DFT results

Fe$_x$Mn$_{1-x}$Pd (x = 0.25) in P4/mmm, tetragonal, randomly mixed alloy; r²SCAN; average first-neighbour Fe–Fe interatomic distance: 2.83 Å; mean nearest-neighbor Fe–Mn bond distance: 2.83 Å; mean nearest-neighbor Fe–Pd bond distance: 2.69 Å; average first-neighbour Mn–Mn interatomic distance: 2.85 Å; mean nearest-neighbor Mn–Pd bond distance: 2.70 Å